DFT-PBEsol predicts that ScAu4Zn3 (P4/mmm, No. 123) has a bulk elastic modulus of 131 GPa. r²SCAN+D4 gives Hf2ON2H2 (R-3m, No. 166) a bulk elastic modulus of 78 GPa. r²SCAN+U gives ZnMnO2 (I-42m, No. 121) a bulk elastic modulus of 134 GPa. DFT-r2SCAN predicts that Cr2NiB2 (Immm, No. 71) has a bulk elastic modulus of 216 GPa. DFT-r2SCAN gives Sc2ZrPt9 (P4/mmm) a bulk elastic modulus of 226 GPa. HSE12s predicts that CdHf3N4 (Pm-3m, No. 221) has a bulk elastic modulus of 262 GPa. DFT-PBEsol gives Ni4Ga3Al (Im-3m, No. 229) a bulk elastic modulus of 177 GPa. DFT-r2SCAN predicts that PdTi3S6 (P-31c) has a bulk elastic modulus of 70 GPa. r²SCAN+rVV10 gives Mg3ZnSe4 (P-43m, No. 215) a bulk elastic modulus of 54 GPa. DFT-r2SCAN predicts that PbSeO4 (P21/c) has a bulk elastic modulus of 57 GPa. DFT-r2SCAN gives Sc5PtGa4 (P4/mmm, No. 123) a bulk elastic modulus of 94 GPa. DFT-PBEsol gives Co6LiZnGa4 (I4/mmm, No. 139) a bulk elastic modulus of 175 GPa. MACE-MPA-0 (machine-learned potential) predicts that Sr2Zr3O8 (C2/m) has a bulk elastic modulus of 98 GPa. optPBE-vdW gives InAlPSb (P2221, No. 17) a bulk elastic modulus of 52 GPa. PET-OMat-S (machine-learned potential) gives LiNbFeSn (F-43m, No. 216) a bulk elastic modulus of 139 GPa. r²SCAN+rVV10 gives Ca(ClO2)2 (calcium chlorite) (Ccce, No. 68) a bulk elastic modulus of 38 GPa. B3LYP predicts that W5B21 (P63/m, No. 176) has a bulk elastic modulus of 284 GPa. DFT-r2SCAN gives Mg2RhIrO6 (R3, No. 146) a bulk elastic modulus of 206 GPa. DFT-r2SCAN gives CaLu2O4 (Cmcm, No. 63) a bulk elastic modulus of 143 GPa. DFT-r2SCAN gives Ag6InSb (Pmm2, No. 25) a bulk elastic modulus of 88 GPa. DFT-r2SCAN predicts that Cu4Al3 (R-3, No. 148) has a bulk elastic modulus of 142 GPa. rVV10 predicts that VPt2S5Se (P3m1, No. 156) has a bulk elastic modulus of 47 GPa. r²SCAN+rVV10 gives IrPt4Cu9Ga2 (Cmmm) a bulk elastic modulus of 205 GPa. PET-MAD-S 1.6 (machine-learned potential) gives PtRh2Cu (Cmmm, No. 65) a bulk elastic modulus of 222 GPa.